At the r2SCAN+rVV10 level, RbNaBr2 (Fd-3m) shows a cell volume V of 2070 Å³ and a number of formula units Z of 16.
According to r2SCAN, Zn2SrSb2 (P-3m1, No. 164) has a unit cell volume of 136.1 Å³ and a number of formula units Z of 1.
At the PBEsol level, ZnPdZrMg (F-43m, No. 216) shows a volume of the conventional unit cell (Z = 4) of 271.3 Å³.
At the r2SCAN level, AgBSe2 (I-42d, No. 122) shows a unit cell volume (16 atoms) of 305.8 Å³.
According to r2SCAN+rVV10, NdMo6S8 (R-3) has a unit-cell volume (hexagonal axes, Z = 3) of 823.0 Å³ and a volume per atom of 18.29 Å³.
At the PBEsol level, face-centered cubic elemental ruthenium shows a volume of the conventional unit cell (4 atoms) of 54.00 Å³.
According to r2SCAN, PtIrRh (Pnma, No. 62) has a conventional cell volume of 172.7 Å³ and a number of atoms in the cell of 12.
At the r2SCAN+rVV10 level, C11H12N2O3S (P-1, No. 2) shows a conventional cell volume of 530.7 Å³, a number of atoms in the cell of 58 and a volume per atom of 9.150 Å³.
At the r2SCAN level, In2PtCa (Cmcm, No. 63) shows a unit cell volume (16 atoms) of 362.9 Å³ and a volume per atom of 22.68 Å³.
At the PBE level, anatase hafnium dioxide shows a unit cell volume of 171.9 Å³ and a number of formula units Z of 4.
According to PBEsol, PbSn2Te3 (P-3m1, No. 164) has a unit cell volume of 194.2 Å³ and a number of formula units Z of 1.
At the PBEsol level, Zn2Pd3CdMg2 (Immm, No. 71) shows a unit cell volume of 245.6 Å³ and a number of formula units Z of 2.
At the PET-MAD-S 1.6+D3(BJ) (machine-learned potential) level, Hf3N4 (I-43d) shows a volume of the conventional unit cell of 429.4 Å³, a number of formula units Z of 4 and a volume per atom of 15.33 Å³.
At the r2SCAN+rVV10 level, Ti6CSb (R-3, No. 148) shows a unit cell volume (hexagonal axes) of 388.1 Å³ and a number of formula units Z of 3.
At the r2SCAN level, PdCa3 (Pnma, No. 62) shows a unit cell volume of 503.8 Å³, a number of atoms in the cell of 16 and a volume per atom of 31.49 Å³.
According to PET-OMat-S (machine-learned potential), PdRb2H2 (I4/mmm, No. 139) has a unit cell volume (10 atoms) of 245.0 Å³.
At the PBEsol level, NbLu2LiO6 (R3, No. 146) shows a unit cell volume (hexagonal axes, 30 atoms) of 373.3 Å³.
At the MACE-MPA-0 (machine-learned potential) level, Zr3HfO8 (R-3m, No. 166) shows a unit cell volume (hexagonal axes) of 406.8 Å³ and a number of formula units Z of 3.
According to PET-OMat-S (machine-learned potential), NbNiAl2 (I-4m2) has a volume of the conventional unit cell of 118.6 Å³ and a number of formula units Z of 2.
At the PBEsol level, GaLiSTe (R3m, No. 160) shows a cell volume (hexagonal axes) of 295.2 Å³, a number of atoms in the cell of 12 and a volume per atom of 24.60 Å³.
At the PBEsol level, Pd5FeV2 (I4/mmm, No. 139) shows a conventional cell volume (16 atoms) of 221.0 Å³.
According to r2SCAN+SOC, ZnCuPt2 (Pmmm, No. 47) has a unit cell volume (4 atoms) of 55.08 Å³ and a volume per atom of 13.77 Å³.
At the SevenNet-l3i5 (machine-learned potential) level, Ni2NdGeSb (P4/nmm, No. 129) shows a unit cell volume of 183.7 Å³ and a number of formula units Z of 2.
According to r2SCAN+rVV10, Cu2MoSe4 (I-42m) has a conventional cell volume (Z = 2) of 324.8 Å³.
At the HSE06 level, ordered Hf0.5Zr0.5TiAs (I4mm, No. 107) shows a cell volume V (12 atoms) of 208.0 Å³.
At the rMS-RPBEl level, PdV (Pmma, No. 51) shows a volume of the conventional unit cell of 55.70 Å³, a number of atoms in the cell of 4 and a volume per atom of 13.93 Å³.
According to r2SCAN, RbC8 (Fddd) has a volume of the unit cell (Z = 8) of 959.8 Å³.
According to r2SCANh, Ta2Ti4O13 (C2/c, No. 15) has a unit-cell volume of 759.2 Å³ and a number of formula units Z of 4.
According to PBE, Mg2Zn3Te5 (R3m) has a conventional cell volume (hexagonal axes) of 944.8 Å³, a number of formula units Z of 3 and a volume per atom of 31.49 Å³.
At the r2SCAN level, AlSc2B6 (P6/mmm, No. 191) shows a cell volume of 85.05 Å³ and a number of formula units Z of 1.
At the r2SCAN level, ordered BaGa0.5Al3.5 (P-4m2, No. 115) shows a cell volume V of 235.3 Å³, a number of atoms in the cell of 10 and a volume per atom of 23.53 Å³.
At the r2SCAN level, Co2AlB2 (P4/mbm) shows a conventional cell volume (10 atoms) of 86.00 Å³.